Computed values

[DFT-r2SCAN] Fe2Ni2Ir (C2/m, #12): magnetisation = 1.59 T, spin polarisation at Fermi level = -40 %
[DFT-r2SCAN] CaY2Ga2 (P4/mbm, #127): magnetisation = 0.078 T, spin polarisation at Fermi level = 6 %
[DFT-r2SCAN] Sc3S2 (R-3m, #166): magnetisation = 0.10 T, spin polarisation at Fermi level = -41 %
[DFT-r2SCAN] EuYGe2O7 (C2, #5): magnetisation = 0.44 T
[DFT-r2SCAN] ScNi8Au3 (R3m, #160): magnetisation = 0.26 T, spin polarisation at Fermi level = -51 %
[DFT-r2SCAN] Sr2YRhO6 (Fm-3m): magnetisation = 0.17 T, spin polarisation at Fermi level = -100 %
[r2SCAN+U] NaLiPuCl5 (C2/c, #15): magnetisation = 0.26 T
[DFT-r2SCAN] Ti5Zn4Ga (P4/mmm, #123): magnetisation = 0.21 T, spin polarisation at Fermi level = 2 %
[DFT-r2SCAN] MgMn4S8 (R-3m, #166): magnetisation = 0.20 T, spin polarisation at Fermi level = 7 %
[DFT-r2SCAN] CeP2 (P21/c): magnetisation = 0.17 T, spin polarisation at Fermi level = 79 %
[DFT-r2SCAN] Na2Cu(CO3)(SO4) (P21/m, #11): magnetisation = 0.076 T
[DFT-r2SCAN] NiRh12Ir3 (P4/mmm, #123): magnetisation = 0.11 T, spin polarisation at Fermi level = -3 %
[DFT-r2SCAN] PdPt (I41/amd, #141): magnetisation = 0.36 T, spin polarisation at Fermi level = -40 %
[r2SCAN+rVV10] RbInNpCl6 (P42nm): magnetisation = 0.11 T
[DFT-r2SCAN] ZrSb (Cmcm, #63): magnetisation = 0.029 T, spin polarisation at Fermi level = -28 %
[DFT-r2SCAN] Ba2IrN2 (I4/mmm, #139): magnetisation = 0.068 T, spin polarisation at Fermi level = 25 %
[DFT-r2SCAN] CrCo3Ni2 (C2/m, #12): magnetisation = 0.51 T, spin polarisation at Fermi level = -60 %
[DFT-r2SCAN] Na2LaPuS4 (P2/m, #10): magnetisation = 0.29 T
[DFT-r2SCAN] PdO2 (P42/mnm, #136): magnetisation = 0.049 T, spin polarisation at Fermi level = -29 %
[DFT-r2SCAN] V5Ru6Zn (Immm, #71): magnetisation = 0.15 T, spin polarisation at Fermi level = 63 %
[DFT-r2SCAN] MnCu2Zn (Fm-3m): magnetisation = 0.90 T, spin polarisation at Fermi level = -30 %
[r2SCAN+rVV10] Cs3Li2PuCl9 (P-3m1): magnetisation = 0.11 T